[derived from r2SCAN+rVV10 and from the RPA on formation and cohesion (on r2SCAN's orbitals)] CdP2 (Pna21): heat of formation per volume by the RPA = 1.01 kJ/cm³